Within DFT (r2SCAN), Sc$_{4}$PS$_{3}$ (I4/mmm) is found to have an EFG tensor eigenvalue V$_{zz}$ for P of -1.32 ×10²¹ V/m² and an EFG asymmetry parameter η at the P site of 0.00.